Calculated properties

- Zr2GaC (P63/mmc): HSE06 hybrid DFT minimum optical phonon frequency ω_min at the Γ point (imaginary modes negative) 69.04 cm^-1
- Au2O(SeO3)2 (Pba2): r2SCAN and r2SCAN+rVV10 (remark: signs depend on the cell's orientation) r33 Pockels coefficient -1.44 pm/V, r42 Pockels coefficient -1.06 pm/V, r23 Pockels coefficient -0.77 pm/V, r51 Pockels coefficient -0.63 pm/V, r13 Pockels coefficient -0.18 pm/V
- ZrPd (P4/nmm): PET-MAD-S 1.6 (machine-learned potential) modulus of rigidity (Hill average) 36.44 GPa, E_VRH 97.00 GPa, C11 116.7 GPa, C12 87.19 GPa, C13 79.09 GPa, C33 137.9 GPa
- cubic diamond (carbon), Al_C-Si_C complex: HSE06 hybrid DFT (remark: shallow levels aren't counted) maximum stable charge 1 e, lower limit of the stable charge-state range -3 e